| crystal | space group | theory | cell volume (hexagonal axes) [Å³] | number of atoms in the cell |
|---|---|---|---|---|
| AsB3Ga2N4 | R3m | PBE+D3(BJ) | 283.9 | 30 |